DFT results

| Crystal | Space group | Theory | Result |
|---|---|---|---|
| trigonal TlBiCoCl6 | No. 149 | r²SCAN+U+rVV10 | absolute value of the spin moment μS at the Co site (SOC included) 2.68 μB; net spin moment with SOC 3.00 μB per formula unit |
| tetragonal CeYCu2O2Te2 | No. 99 | r2SCAN | absolute value of the spin moment μS at the Ce site (SOC included) 0.87 μB |